Calculated properties

Pd6AuZn [P4/mmm] | r²SCAN | density of states within about 0.4 eV of the Fermi level 0.878 states/eV per atom
SrMgAl3 [I-4m2], neutral Al vacancy (4-fold site), 45-atom cell | r²SCAN-L | density of states within about 0.4 eV of the Fermi level 0.344 states/eV per atom
Ti2Co4Al3 [P-3m1, no. 164], neutral Ti-on-Co antisite (8-fold site), 36-site supercell | MVS | density of states within about 0.4 eV of the Fermi level 0.497 states/eV per atom | spin polarisation near the Fermi level 17.09 % | net spin moment of the cell 16.22 μB | largest spin moment on one atom 1.349 μB
In6NSb3As2 [Cm, no. 8] | AM05 | density of states within about 0.4 eV of the Fermi level 0.138 states/eV per atom
Sc2IrCu [P4/mmm, no. 123] | r²SCAN+rVV10 | density of states within about 0.4 eV of the Fermi level 0.548 states/eV per atom
GaSn7Si6Ge10 [P1, no. 1], closely spaced impurity pair | r²SCAN (remark: doubtful) | density of states within about 0.4 eV of the Fermi level 0.114 states/eV per atom | interaction energy of the pair (negative for attraction) 0.262 eV
ScZnIn [P63mc, no. 186], neutral native Zn interstitial, 36-site supercell | GGA-PBEsol | density of states within about 0.4 eV of the Fermi level 0.390 states/eV per atom
RuPdGaAl [Pmmm, no. 47], Cd atom occupying a Ga lattice site, 1 out of 8 | GGA-PBEsol | density of states within about 0.4 eV of the Fermi level 0.282 states/eV per atom
Cr2IrRh [P4/mmm, no. 123] | r²SCAN | density of states within about 0.4 eV of the Fermi level 0.963 states/eV per atom | highest zone-centre vibration of the computed cell 247.6 cm⁻¹
Mo7Ni [Im-3m, no. 229], neutral vacancy on the Mo sublattice (next to 8 Mo), 32-site supercell | LDA (remark: doubtful: the average over energy may be far from the value at the Fermi level itself, and can even change the other way) | density of states within about 0.4 eV of the Fermi level 0.971 states/eV per atom
ordered In4Al0.5Ga0.5P3Bi2 [C2, no. 5] | GGA-PBEsol | density of states within about 0.4 eV of the Fermi level 0.099 states/eV per atom
U2CoS5 [C2/c], +1.5% biaxial strain in the (001) plane | GGA-PBEsol | density of states within about 0.4 eV of the Fermi level 1.435 states/eV per atom | spin polarisation near the Fermi level 64.64 % | largest spin moment on one atom 1.551 μB | energy relative to the unstrained cell 3.161 meV/atom | mean in-plane stress, positive in tension 1.344 GPa